First-principles data

When PdSn in P6_3/mmc, hexagonal is calculated with r2SCAN, with independent particles, the Im(ñ) of the film at 248 nm is 2.04 and the film n at 248 nm is 1.50.